First-principles data

Task: estimate the GGA-PBE result for tetragonal CsKNO8I [I-4m2].
Answer: cell volume (24 atoms) 476.3 Å³ and volume per atom 19.85 Å³

Task: estimate the r²SCAN result for tetragonal BaCu2Sb2 [I4/mmm].
Answer: cell volume 712.5 Å³ and number of atoms in the cell 30

Q: What does PET-OMat-S (machine-learned potential) give for rhombohedral GaAlAsSb [R3m]?
A: The cell volume (hexagonal axes) is 320.3 Å³ and the number of formula units Z is 3.

Task: estimate the r²SCAN result for cubic GeSiH2 [P213].
Answer: cell volume 252.6 Å³ and number of formula units Z 4

Task: estimate the r2SCAN+rVV10+SOC result for rhombohedral Pb3Bi2Se6 [R-3m].
Answer: cell volume (hexagonal axes, 33 atoms) 950.8 Å³

Q: What does r2SCAN+rVV10 give for NpSe3 [P21/m]?
A: The cell volume (Z = 2) is 216.6 Å³ and the volume per atom is 27.08 Å³.

Q: What does SevenNet-0 (machine-learned potential) give for ζ-dimanganese nitride?
A: The cell volume (Z = 4) is 117.5 Å³ and the volume per atom is 9.795 Å³.

Task: estimate the SevenNet-l3i5 (machine-learned potential) result for orthorhombic Pb3Sn5 [C222].
Answer: cell volume 486.0 Å³ and number of atoms in the cell 16

Q: What does GGA-PBEsol give for rhombohedral In6BAs7 [R3m]?
A: The cell volume (hexagonal axes, Z = 3) is 1101 Å³.

Task: estimate the r²SCAN result for trigonal Ti2Os [P-3m1].
Answer: cell volume (3 atoms) 45.81 Å³

Task: estimate the rev-vdW-DF2 result for trigonal Pr4Ge2I3 [P-3m1].
Answer: cell volume (9 atoms) 302.6 Å³

Q: What does GGA-PBEsol give for hexagonal ordered Ge1.5Si1.5P4 [P-6]?
A: The cell volume (14 atoms) is 309.6 Å³.

Task: estimate the r²SCAN result for orthorhombic LaRh5As2 [Immm].
Answer: cell volume 268.3 Å³ and number of atoms in the cell 16

Task: estimate the r²SCAN result for tetragonal Ta3Si2 [P4/mbm].
Answer: cell volume 156.2 Å³ and number of atoms in the cell 10

Q: What does MACE-MPA-0 (machine-learned potential) give for 2H-copper indium oxide [P63/mmc]?
A: The cell volume is 115.2 Å³, the number of formula units Z is 2 and the volume per atom is 14.40 Å³.

Task: estimate the GGA-PBEsol result for CuGaC2O6 [R-3].
Answer: cell volume (hexagonal axes, Z = 3) 280.4 Å³ and volume per atom 9.346 Å³

Task: estimate the LDA result for orthorhombic InAl2As3 [Pmn21].
Answer: cell volume (Z = 2) 286.8 Å³

Task: estimate the PET-MAD-S 1.6 (machine-learned potential) result for tetragonal Tl2MgGeS4 [I-42m].
Answer: cell volume (16 atoms) 393.4 Å³ and volume per atom 24.59 Å³

Q: What does PET-MAD-S 1.6 (machine-learned potential) give for monoclinic ordered Cd0.5Hg0.5Se0.5S0.25Te0.25 [Pm]?
A: The cell volume (8 atoms) is 238.3 Å³ and the volume per atom is 29.79 Å³.

Task: estimate the N12 result for rhombohedral In2PAs [R3m].
Answer: cell volume (hexagonal axes) 634.9 Å³ and number of formula units Z 6

Task: estimate the GGA-PBE result for cubic KCdCl3 (potassium cadmium trichloride) [Pm-3m].
Answer: cell volume (Z = 1) 144.0 Å³

Task: estimate the r²SCAN result for tetragonal AuCuIn2Se4 [I-4].
Answer: cell volume 416.9 Å³ and number of formula units Z 2

Task: estimate the r2SCAN, at 300 K with vibrations result for rhombohedral K2Mg(CO3)2 (potassium magnesium carbonate) [R-3m].
Answer: cell volume (hexagonal axes, 33 atoms) 405.2 Å³

Q: What does r²SCAN give for Ti4Zn2In3 [C2/m]?
A: The cell volume (18 atoms) is 325.8 Å³.

Task: estimate the r²SCAN result for tetragonal ThPd2Ge2 [I4/mmm].
Answer: cell volume (Z = 2) 189.2 Å³

Q: What does BEEF-vdW give for cubic Sr3InO [Pm-3m]?
A: The cell volume (5 atoms) is 145.9 Å³ and the volume per atom is 29.17 Å³.

Task: estimate the r²SCAN result for La3Ni4P4O2 [I4/mmm].
Answer: cell volume 425.1 Å³ and number of atoms in the cell 26

Task: estimate the GFN1-xTB (tight binding) result for trigonal Al6As5Sb [P3m1].
Answer: cell volume (12 atoms) 267.2 Å³ and volume per atom 22.27 Å³

Q: What does GGA-PBEsol give for cubic Sc4Hf4CoIr3Cu4 [P-43m]?
A: The cell volume is 261.0 Å³ and the number of atoms in the cell is 16.

Q: What does MACE-MPA-0 (machine-learned potential) give for orthorhombic Ti2GeO6 [C222]?
A: The cell volume (18 atoms) is 345.2 Å³.

Task: estimate the r2SCAN+rVV10 result for cubic La3GaBr3 [Pm-3m].
Answer: cell volume 227.7 Å³ and number of atoms in the cell 7

Q: What does PET-OMat-S (machine-learned potential) give for monoclinic ScAl2In3N6 [P2/m]?
A: The cell volume (Z = 1) is 136.3 Å³.